First-principles data

rhombohedral Tb(HCO2)3 (terbium formate) [R3m, rhombohedral], holes in the valence band / HSE06 / Seebeck coefficient S at T = 900 K and doping concentration 1e+18 cm⁻³ 860 μV K⁻¹ / Seebeck coefficient S at T = 900 K and doping concentration 1e+19 cm⁻³ 662 μV K⁻¹ / Seebeck coefficient S at T = 900 K and doping concentration 1e+20 cm⁻³ 464 μV K⁻¹ / Seebeck coefficient S at T = 900 K and doping concentration 1e+21 cm⁻³ 263 μV K⁻¹